Computed values

compound  space group  method  result
Rh2Pt9Zn  P4/mmm  r2SCAN  mean spins with what they induce (Rh) 1.21 μB
rhombohedral Ti3V2SbP6O24  #146  r²SCAN+U  energy above hull 68 meV/atom; density 3.48 g/cm³; formation energy with spin-orbit coupling -2.600 eV/atom